We ran hybrid DFT (HSE06) on A15 Ti₃Ir (Pm3̄n) and found that its volume of the conventional unit cell (8 atoms) is 123.8 Å³ and its volume per atom is 15.47 Å³.

We ran OFR2 on La₂Cu₃Ge (Pmm2) and found that its conventional cell volume (6 atoms) is 125.7 Å³.

When ordered Mg₀.₂₅Zn₀.₇₅O (Cm) is calculated with rigid-ion Morse (force field), the unit cell volume (32 atoms) is 375.6 Å³.

We ran DFT (PBEsol) on rhombohedral BiAlO3 (R3c) and found that its conventional cell volume (hexagonal axes) is 330.0 Å³ and its number of atoms in the cell is 30.

When Tl₃BiSc₂Se₆ (C2/m) is calculated with r²SCAN+rVV10, the unit cell volume is 647.5 Å³ and the number of atoms in the cell is 24.

We ran SevenNet-l3i5 (machine-learned potential) on BaCo₂Ge (P6₃/mmc) and found that its unit cell volume is 166.2 Å³ and its number of formula units Z is 2.

We ran SevenNet-l3i5 (machine-learned potential) on normal spinel magnesium gallium oxide and found that its unit cell volume is 604.5 Å³ and its number of formula units Z is 8.

We ran DFT (r2SCAN) on NaCuO (I4/mmm) and found that its conventional cell volume (Z = 8) is 357.1 Å³.

When cesium hydrogen fluoride (Pmn2₁) is calculated with DFT (r2SCAN), the unit-cell volume is 155.6 Å³ and the number of atoms in the cell is 8.

We ran DFT (r2SCAN) on MnScN (P4/nmm) and found that its volume of the unit cell is 149.3 Å³, its number of formula units Z is 4 and its volume per atom is 12.44 Å³.

We ran DFT (r2SCAN) on In₄NP₃ (Cm) and found that its unit cell volume (Z = 2) is 365.9 Å³.

We ran SevenNet-0 (machine-learned potential) on CSiO₄ (P6₃) and found that its unit cell volume (12 atoms) is 143.7 Å³.

When ScNi₄In (Cmmm) is calculated with hybrid DFT (HSE06), the volume of the conventional unit cell is 171.8 Å³, the number of atoms in the cell is 12 and the volume per atom is 14.32 Å³.

We ran DFT (r2SCAN) on HfPdGeSi (Pmn2₁) and found that its volume of the conventional unit cell is 138.7 Å³, its number of formula units Z is 2 and its volume per atom is 17.34 Å³.

When GeIBr₂ (C2/m) is calculated with rev-vdW-DF2, the cell volume (16 atoms) is 604.5 Å³.

When KAgCdS₂ (P2/c) is calculated with AM05, the conventional cell volume is 265.3 Å³ and the number of atoms in the cell is 10.

We ran DFT (PBEsol) on GdVO4 (I41/amd) and found that its unit cell volume (Z = 4) is 325.0 Å³ and its volume per atom is 13.54 Å³.

When Al4NAs3 (Pmm2) is calculated with DFT (r2SCAN), the volume of the unit cell is 152.1 Å³ and the number of atoms in the cell is 8.

We ran MACE-MPA-0 (machine-learned potential) on La₂BiAlO₆ (P4/mmm) and found that its volume of the conventional unit cell (Z = 1) is 142.0 Å³.

We ran DFT (PBEsol) on Hg₄ZnSTe₄ (Cm) and found that its cell volume V is 619.7 Å³, its number of formula units Z is 2 and its volume per atom is 30.99 Å³.

We ran MACE-MPA-0+D3(BJ) (machine-learned potential) on GaAlNP (P3m1) and found that its conventional cell volume is 61.19 Å³, its number of formula units Z is 1 and its volume per atom is 15.30 Å³.

When Mg₃Hf₄NbN₈ (P4̄m2) is calculated with DFT (r2SCAN), the conventional cell volume (Z = 1) is 176.8 Å³.

We ran DFT (PBEsol) on rhombohedral divanadium trioxide and found that its unit-cell volume (hexagonal axes, Z = 6) is 281.9 Å³.

We ran PET-OMat-S+D3(BJ) (machine-learned potential) on AsTeS₂ (P1) and found that its conventional cell volume (8 atoms) is 204.2 Å³.

When CaAcN2H (R3m) is calculated with r²SCAN+rVV10, the cell volume (hexagonal axes) is 227.8 Å³ and the number of formula units Z is 3.

When tetragonal thallium monoselenide (I4/mcm) is calculated with HSEsol, the volume of the unit cell is 443.0 Å³ and the number of atoms in the cell is 16.

When RbNa₂CaPd₆B₂ (P6/mmm) is calculated with DFT (r2SCAN), the conventional cell volume is 220.2 Å³ and the number of formula units Z is 1.

When AuGeNbO₅ (Pca2₁) is calculated with r²SCAN+rVV10, the unit cell volume (32 atoms) is 363.2 Å³.

When cotunnite-type SrH2 (Pnma) is calculated with SevenNet-l3i5 (machine-learned potential), the unit cell volume is 179.4 Å³ and the number of formula units Z is 4.

We ran DFT (PBEsol) on MgCdGe₄ (P2/m) and found that its unit cell volume is 128.4 Å³ and its number of formula units Z is 1.

We ran r²SCAN+rVV10 on AgS (Cmcm) and found that its conventional cell volume (24 atoms) is 516.0 Å³ and its volume per atom is 21.50 Å³.

We ran DFT (r2SCAN) on cubic perovskite potassium zinc trifluoride and found that its volume of the unit cell (Z = 1) is 66.25 Å³.